PBEsol+DMFT predicts that Cr2Se3 (space group R-3c) has a theoretical band gap E<sub>g</sub> of 0.00 eV.

HSE gives MgAu<sub>2</sub>Al (space group I4/mmm) a theoretical band gap E<sub>g</sub> of 0.00 eV.